Computed values

Li2PtH4 (I4/mmm)
functional: MACE-MPA-0+D3(BJ) (machine-learned potential)
unit cell volume: 129.3 Å³
number of formula units Z: 2

AlInO3 (R3c)
functional: MACE-MPA-0 (machine-learned potential)
cell volume V (hexagonal axes): 316.6 Å³
number of atoms in the cell: 30

Ta2NbGe6 (C222)
functional: PET-OMAD-S (machine-learned potential)
volume of the unit cell (18 atoms): 284.9 Å³

HgZn3S4 (P3m1)
functional: LDA
cell volume V: 160.5 Å³
number of formula units Z: 1
volume per atom: 20.07 Å³

Hg3MgSe2Te2 (R3m)
functional: GGA-PBEsol
unit cell volume (hexagonal axes): 747.5 Å³
number of formula units Z: 3

CsW4S8 (P-6m2)
functional: r²SCAN+rVV10
unit cell volume (13 atoms): 315.9 Å³

V2Mo (P-3m1)
functional: TM
unit cell volume: 42.13 Å³
number of formula units Z: 1
volume per atom: 14.04 Å³

gamma-SeO2 (Pmc21)
functional: r²SCAN+rVV10
volume of the unit cell: 333.6 Å³
number of atoms in the cell: 24

Y7AlW8O32 (Fmmm)
functional: r²SCAN+U
unit cell volume (192 atoms): 2429 Å³
volume per atom: 12.65 Å³

Pb3BiV3O12 (Cc)
functional: r²SCAN+D3
volume of the unit cell: 1231 Å³
number of formula units Z: 4

α-MoB2
functional: GGA-PBEsol
cell volume V (Z = 1): 25.84 Å³
volume per atom: 8.612 Å³

CuAu-ordered CuInS2 (P-4m2)
functional: r²SCAN
unit cell volume (Z = 1): 84.88 Å³